DFT results

Crystal	Space group	Functional	Result
ZrHfN$_2$	No. 123	BLYP	unit cell volume 49.58 Å³; number of formula units Z 1
Mg$_2$C$_3$	No. 12	DFT (r2SCAN)	unit-cell volume (10 atoms) 107.9 Å³
CuCeLiCl$_6$	No. 2	DFT (r2SCAN)	volume of the conventional unit cell 439.7 Å³; number of atoms in the cell 18
NiAs-type CuSn	-	DFT-PBEsol	unit cell volume 73.22 Å³; number of atoms in the cell 4